Calculated properties

compound & symmetry & method & result \\
\hline
Nb$_2$CAs MAX phase & P6$_3$/mmc, hexagonal & MACE-MPA-0 (machine-learned potential) & unit-cell volume 116.9 Å³; number of atoms in the cell 8 \\
Cr1 Mg8 O32 P8 Sr3 & P$\bar{1}$, triclinic & PBE0 & unit cell volume 700.4 Å³; number of atoms in the cell 52; volume per atom 13.47 Å³ \\
tetragonal zirconium oxide & - & optB88-vdW & unit cell volume 69.25 Å³; number of atoms in the cell 6 \\
zirconium tin telluride (ZrSnTe) & P4/nmm, tetragonal & r2SCAN meta-GGA & unit cell volume 147.4 Å³; number of formula units Z 2 \\
indium aluminum phosphide (InAl$_2$P$_3$) & I$\bar{4}$m2, tetragonal & GFN1-xTB (tight binding) & conventional cell volume (12 atoms) 277.0 Å³ \\
calcium hafnium hydride (CaHfH$_6$) & C2/m, monoclinic & DFT-LDA & volume of the unit cell (16 atoms) 118.7 Å³ \\
rubidium hexafluoronickelate(IV) & Fm$\bar{3}$m, cubic & DFT (PBEsol) & cell volume V 596.9 Å³; number of formula units Z 4 \\
calcium titanium tin oxide (Ca$_2$TiSnO$_6$) & P4/mmm, tetragonal & DFT (PBEsol) & cell volume 122.0 Å³; number of formula units Z 1 \\
S1 Se3 Ti5 & Cm, monoclinic & optPBE-vdW & cell volume (Z = 2) 324.7 Å³ \\
Zn4N2BrI & R-3m & r2SCAN meta-GGA & unit cell volume (hexagonal axes) 374.4 Å³; number of formula units Z 3 \\
indium aluminum telluride (InAlTe$_2$) & Cm, monoclinic & DFT-LDA & volume of the conventional unit cell 456.3 Å³; number of atoms in the cell 16 \\
calcium tantalum oxide (CaTaO$_3$) & P4/mbm, tetragonal & MACE-MPA-0 (machine-learned potential) & volume of the conventional unit cell (10 atoms) 126.8 Å³ \\
ZrAg & R-3m & rVV10 & unit cell volume (hexagonal axes, Z = 3) 123.6 Å³ \\
Heusler Ru$_2$NbGa & - & r2SCAN meta-GGA & unit cell volume 233.4 Å³; number of formula units Z 4 \\
barium lead oxide (Ba$_4$PbO$_5$) & I4, tetragonal & SevenNet-l3i5 (machine-learned potential) & unit-cell volume (Z = 2) 429.5 Å³ \\
O1 P1 Y1 Zn1 & R$\bar{3}$m, rhombohedral & r2SCAN meta-GGA & cell volume V (hexagonal axes) 394.1 Å³; number of atoms in the cell 24; volume per atom 16.42 Å³ \\
BaIn4P2 & C2/m & DFT (PBEsol) & conventional cell volume (14 atoms) 360.4 Å³ \\
intermetallic Sc$_4$HfTiIr$_6$ & C2/m, monoclinic & r2SCAN meta-GGA & unit cell volume 395.3 Å³; number of formula units Z 2 \\
NiPtSi2 & Pmn21 & r2SCAN meta-GGA & cell volume (Z = 2) 108.7 Å³ \\
nickel gallium arsenide (Ni$_7$GaAs$_2$) & I4/mmm, tetragonal & MS-B86bl & unit-cell volume 246.1 Å³; number of atoms in the cell 20; volume per atom 12.30 Å³ \\
intermetallic Ti$_2$PtZn & P4mm, tetragonal & MACE-MPA-0 (machine-learned potential) & unit cell volume 61.95 Å³; number of formula units Z 1; volume per atom 15.49 Å³ \\
calcium difluoride & P4$_2$/mnm, tetragonal & r2SCAN meta-GGA & cell volume V 95.01 Å³; number of atoms in the cell 6 \\
tungsten manganese iron boride (W$_4$MnFeB$_4$) & P4/m, tetragonal & r2SCAN meta-GGA & volume of the conventional unit cell (Z = 1) 105.7 Å³ \\
As3 In4 Sb1 & P$\bar{4}$3m, cubic & MACE-MPA-0 (machine-learned potential) & unit cell volume (8 atoms) 250.7 Å³; volume per atom 31.34 Å³ \\
yttrium titanium oxysulfide & I4/mmm, tetragonal & PET-OMAD-S (machine-learned potential) & volume of the unit cell (Z = 2) 319.3 Å³ \\
Mo2 S2 Se4 Sn1 & P3m1, trigonal & rVV10 & unit cell volume 202.7 Å³; number of atoms in the cell 9 \\
sodium lithium bismuth oxide (NaLiBi$_2$O$_6$) & P$\bar{1}$, triclinic & HSE06 hybrid DFT & conventional cell volume 271.6 Å³; number of atoms in the cell 20 \\
CsCl-type AuZn & - & BLYP & unit cell volume (Z = 1) 35.08 Å³ \\
tantalum trisulphide & C2/m, monoclinic & r²SCAN+D4 & volume of the unit cell 952.8 Å³; number of formula units Z 12; volume per atom 19.85 Å³ \\
intermetallic K$_2$Cd$_7$ & P$\bar{3}$m1, trigonal & r2SCAN meta-GGA & conventional cell volume 246.9 Å³; number of formula units Z 1 \\
Mn4FeRu3Ni4Ga4 & P-43m & MACE-MPA-0 (machine-learned potential) & unit cell volume (16 atoms) 206.9 Å³ \\
hafnium tin nitride (Hf$_4$Sn$_2$N$_3$) & P$\bar{3}$m1, trigonal & r2SCAN meta-GGA & volume of the unit cell 137.7 Å³; number of atoms in the cell 9 \\